Simulation summary

SrCaMnRuO₆ (space group #4) was studied in r2SCAN+U, where its states at the Fermi level equals 0.094 per eV per atom.

La₂Ge₂Se (space group #166) was studied in PET-OMAD-S (machine-learned potential), where its volume equals 25.2 Å³/atom.